Computed values

| Formula | Space group | Case | Theory | Result |
|---|---|---|---|---|
| SrYAgTeSe2 | Cmcm | - | r²SCAN+rVV10 and r²SCAN | position of the strongest infrared absorption band 132 cm-1; intensity of the strongest infrared line 512 km/mol; summed IR intensity ΣI_IR 1310 km/mol; highest polar longitudinal optical phonon frequency 211 cm-1 |
| Ca2Cu3Al | P6_3/mmc | - | DFT (r2SCAN) | Ca 3d PDOS at EF (states/eV/Ca atom) 0.49; Cu 3d PDOS at EF (states/eV/Cu atom) 0.10; Al 3p PDOS at EF (states/eV/Al atom) 0.81 |
| AmMoN3 | C2/c | - | hybrid DFT (HSE06) | computed band gap 1.4 eV |
| Rb3Sc2CrS6 | C2/m | - | DFT (r2SCAN) | E_f -1.7 eV atom⁻¹ |
| (10-1)-oriented LiBeBO3 surface | P2_1/c | - | r²SCAN+rVV10 | E_vac − E_VBM (semilocal DFT) 7.00 eV; surface χ (semilocal DFT) 0.05 eV |
| A15 Nb3Ir | - | - | DFT (r2SCAN) | energy of the highest-frequency phonon mode 38 meV |
| ScPOTeSe2 | P1 | in the AlPOTeSe2 lattice | DFT (r2SCAN) | minimum optical phonon frequency ω_min at the Γ point (imaginary modes negative) 42.14 cm-1 |
| (110)-oriented TmNi4Cd surface | F-43m | terminated by a half layer of Ni, with TmNi2Cd beneath | DFT (r2SCAN) | work function Φ 4.1 eV |